Calculated properties

According to EAM (force field), NiAgCu2 (space group R-3m) has a unit-cell volume (hexagonal axes, 12 atoms) of 160.4 Å³.
According to GGA-PBE, Ti3VO8 (space group Cm) has a unit-cell volume (Z = 2) of 278.0 Å³.